crystal & space group & functional & Ni spin moment magnitude (with SOC) [μB] & Ir spin moment magnitude (with SOC) [μB] & total spin mag. moment incl. SO coupling [μB per formula unit] \\
\hline
AgNi$_{2}$IrO$_{6}$ & R3 & r²SCAN+U & 1.61 & 0.56 & 2.42 \\